PbThF8 (P-1) by r²SCAN+rVV10 -> magnetic moment per formula unit 0.00 μB
CaFe2B2 (I4/mmm) by SOGGA11 -> magnetic moment 0.00 μB/formula unit